{"formula": "ferrous telluride", "sg": "P63/mmc", "case": "at the lattice parameters of PdTe", "xc": "HISS", "net magnetization [μB/atom]": 1.0}
{"formula": "LiAgPuS3", "sg": "P21/m", "xc": "r2SCAN", "net magnetization [μB/atom]": 0.0}
{"formula": "SrCaGaGe", "sg": "Amm2", "xc": "r2SCAN", "shear modulus [GPa]": 32.2, "Young's modulus [GPa]": 76.7, "Poisson ratio (ν)": 0.19, "mass density [g/cc]": 4.05, "incompressibility K [GPa]": 41.2, "Ranganathan–Ostoja-Starzewski anisotropy index": 0.22}
{"formula": "SrCo2(AsO4)2", "sg": "P-1", "xc": "r²SCAN+U", "number of 3d electrons per cobalt atom in filled states": 7.2, "cobalt 3d band centre (filled states only, valence band top at zero) [eV]": -2.48, "number of 4s electrons per arsenic atom in filled states": 0.5, "arsenic 4s band centre (filled states only, valence band top at zero) [eV]": -9.01, "number of 4p electrons per arsenic atom in filled states": 1.2, "arsenic 4p band centre (filled states only, valence band top at zero) [eV]": -5.38}